{"compound": "Sc4Cu3Ag", "space_group": "P4/mmm", "method": "r²SCAN", "absorption of a small sphere in water (400 to 700 nm) [μm²/μm³]": 27, "absorption of a small sphere in water (700 to 1350 nm) [μm²/μm³]": 9.0}
{"compound": "Zr4IrSi", "space_group": "P4/mcc", "method": "r²SCAN", "absorption of a small sphere in water (400 to 700 nm) [μm²/μm³]": 16, "absorption of a small sphere in water (700 to 1350 nm) [μm²/μm³]": 4.8}